Simulation summary

Task: estimate the DFT-r2SCAN result for Y3AsS2 (space group R-3m).
Answer: unit cell volume (hexagonal axes) 411.3 Å³ and number of formula units Z 3

Q: What does DFT-r2SCAN give for triclinic Tl2SiSe3 (space group P-1, no. 2)?
A: The unit cell volume is 360.1 Å³ and the number of atoms in the cell is 12.

Q: What does DFT (LDA) give for hexagonal Kr (space group P6_3/mmc, no. 194)?
A: The unit cell volume is 75.53 Å³ and the number of atoms in the cell is 2.

Task: estimate the DFT-PBEsol result for Hf3ZrSi4Se4 (space group I4mm).
Answer: unit cell volume 427.3 Å³, number of atoms in the cell 24 and volume per atom 17.80 Å³

Task: estimate the DFT-r2SCAN result for tetragonal CsICl (space group I4/mmm, no. 139).
Answer: unit cell volume 554.2 Å³ and number of formula units Z 4

Task: estimate the PET-OMat-S (machine-learned potential) result for orthorhombic TiCo2PtAl2 (space group Amm2, no. 38).
Answer: unit cell volume (12 atoms) 160.1 Å³

Task: estimate the r²SCAN+U result for NaLiCoO3 (space group C2/c).
Answer: unit cell volume 248.2 Å³, number of atoms in the cell 24 and volume per atom 10.34 Å³

Task: estimate the optPBE-vdW result for monoclinic Pb2CdSnSe4 (space group P2/m, no. 10).
Answer: unit cell volume (Z = 1) 226.3 Å³

Q: What does r²SCAN+rVV10 give for rhombohedral BiSnTe3 (space group R-3, no. 148)?
A: The unit cell volume (hexagonal axes, 30 atoms) is 1072 Å³.

Q: What does r²SCAN+D4 give for triclinic Al2(C8H22N2)(PO4)2F2 (space group P-1, no. 2)?
A: The unit cell volume is 426.0 Å³ and the number of formula units Z is 1.

Q: What does HSE06+D3 give for monoclinic C4H8CuN2O4 (space group P2_1/c, no. 14)?
A: The unit cell volume is 628.3 Å³, the number of formula units Z is 4 and the volume per atom is 8.267 Å³.

Q: What does WC give for tetragonal ordered Hf0.5Zr0.5Ag (space group P4mm, no. 99)?
A: The unit cell volume is 76.64 Å³ and the number of atoms in the cell is 4.